First-principles data

Within SevenNet-l3i5 (machine-learned potential), YGaN2 in P3m1 is found to have a lowest ω_opt(Γ) (< 0 if imaginary) of 113.1 cm-1.